BaCaAuAs in F-43m by r2SCAN meta-GGA (remark: doubtful: two programs disagree under PBEsol) → average lattice thermal conductivity of the isotopically pure crystal at room temperature 0.629 W/mK